Calculations on monoclinic CdSbS2Br [C2/m] with r2SCAN yield a theoretical band gap volume deformation potential of -1.38 eV and a theoretical change in the smallest direct energy gap per unit volumetric strain of -1.55 eV.